First-principles data

r2SCAN+rVV10 with HSE06 band edges predicts that P6₃mc InN(10-10)/Fd-3m Ge(111) has a valence offset (film less substrate) of -1.20 eV and a conduction offset (film less substrate) of -1.18 eV.
DFT (r2SCAN) gives CuAgO₂ [No. 14] a calculated least direct gap of 0.43 eV.